- C₃₂H₃₆Al₂Cl₂CrN₂S₂ [P1̄]: r²SCAN+rVV10 magnetization M 0.1 Bohr magnetons per atom
- Rb₂SrUS₄ [P2/m]: r²SCAN+rVV10 calculated Eg^dir 0.83 eV
- SrMnTeO6 [P312]: PBEsol hole eff. mass (directional harmonic avg.) 3.685 m_0, shear modulus (VRH average) 50.52 GPa, VRH-averaged elastic modulus E 130.8 GPa, C11 231.8 GPa, C12 104.4 GPa, C13 58.15 GPa
- ScAlTeO₆ [P3̄1c]: r2SCAN shear modulus G 103 GPa, modulus of elasticity in tension 261 GPa, lateral contraction ratio ν 0.26, ρ_calc 5.04 g cm⁻³, bulk modulus −V(∂P/∂V) 178 GPa, universal anisotropy factor AU 0.23
- Cr₂HfZr₂S₈ [C2/m]: r2SCAN magnetization M 0.6 Bohr magnetons per atom
- Cs₂CeFe₂O₆ [R3̄m]: r²SCAN+U shifted to the HSE06 gap calculated excess of the optical onset over the energy gap 0.08 eV, direct absorption onset at α = 10 μm⁻¹ 3.48 eV, direct-transition absorption coefficient α(589 nm) 0.00 per μm, ideal PCE at 0.5 μm absorber thickness (direct transitions only) 6.9 %
- BiScIn2O6 [R3]: r2SCAN powder SHG coefficient 1.05 pm/V, largest nonlinear optical coefficient d with fundamental and second harmonic polarised in the same direction 1.53 pm/V, Miller coefficient 0.016 pm/V
- K2Hf(AsO4)2 [P-3]: r2SCAN electric field gradient Vzz at K -2.41 ×10²¹ V/m², η of the EFG at K 0.00, unsigned quadrupole coupling constant (QCC) of K 3.51 MHz, highest nuclear quadrupole resonance frequency of potassium 1.76 MHz, electric field gradient Vzz at Hf -1.77 ×10²¹ V/m², η of the EFG at Hf 0.00
- ZrSnTe₄ [Cmc2₁], external pressure of 1.5 GPa: rev-vdW-DF2 atomic volume 30 Å³/atom
- hafnium oxysulfide [P2₁3], F_S, in the growth limit that most favours this defect: r²SCAN with HSE06 band edges formation energy E_f of the defect with charge +1 for a Fermi level at the top of the valence band -1.77 eV, formation energy E_f of the defect with charge 0 for a Fermi level at the top of the valence band 2.18 eV
- La₂Cu₂Au₃ [Cmcm]: r2SCAN gold 5d occupation number per atom 9.6, occupied Au 5d band center relative to the Fermi level -5.12 eV
- Y₂GaSi₃ [Imm2]: r2SCAN plasma frequency 4.52 eV, rms Fermi velocity ⟨v_F²⟩^(1/2) 6.61 ×10⁵ m/s, resistivity–mean free path product (ρλ) 17.6 ×10⁻¹⁶ Ω m², minimum plasma frequency 3.89 eV, Drude plasma energy (maximum over directions) 5.32 eV, resistivity scaling figure of merit ρλ for the best axis 13.6 ×10⁻¹⁶ Ω m²
- Na₃YNp₂S₆ [C2/m]: r2SCAN average partial charge on sodium by Bader partitioning 0.87 e, average partial charge on yttrium by Bader partitioning 2.02 e, average partial charge on neptunium by Bader partitioning 1.88 e, average partial charge on sulfur by Bader partitioning -1.40 e
- orthorhombic MgGeN2 [Pna21]: r²SCAN+rVV10 magnetization M 0.0 Bohr magnetons per atom
- NaP₇ [I4₁/acd]: r²SCAN shifted to the HSE06 gap index of refraction at 589 nm for light polarized perpendicular to the c-axis 2.81, refractive index n in the crystallographic c direction at λ = 589 nm 3.28
- LaMg₈Cu₄ [I4/mmm]: r2SCAN CIELAB lightness L* 87, CIELAB red-green coordinate a* -4, CIE 1976 b* coordinate 8, colour coordinate C* (CIELAB) 9
- Fe₂NiCu [Pmmm]: r2SCAN 11 component of the elastic stiffness tensor in Voigt notation 338 GPa, 12 component of the elastic stiffness tensor in Voigt notation 139 GPa, 13 component of the elastic stiffness tensor in Voigt notation 59.2 GPa, 22 component of the elastic stiffness tensor in Voigt notation 271 GPa, 23 component of the elastic stiffness tensor in Voigt notation 131 GPa, 33 component of the elastic stiffness tensor in Voigt notation 355 GPa
- K₂ScPuO₆ [Fm3̄m]: r2SCAN atomic volume 14 Å³/atom
- V₉Te₈ [P1]: HSE06 calculated VBM–CBM gap 0.8 eV
- Ti₆IrBi [Pm3̄]: r²SCAN-L (remark: doubtful: it includes the strain energy of another functional's geometry) ΔEf -0.3 eV per atom
- CsRbLi₄Br₆ [C2/m]: HSE06 (remark: doubtful: it includes the strain energy of another functional's geometry) ΔEf -1.8 eV per atom
- Mo4Co3 [P6/mmm], V substituting for Mo (14-fold site), 6.25% V: LDA D(E) averaged from about 0.4 eV below to about 0.4 eV above EF 1.050 states/eV per atom
- Ta4W3 [R-3m]: r2SCAN Ta 5d partial density of states at the Fermi level per eV per Ta atom 0.81, W 5d partial density of states at the Fermi level per eV per W atom 0.56
- Cs2AuI [R-3m]: PBEsol bulk modulus 10 GPa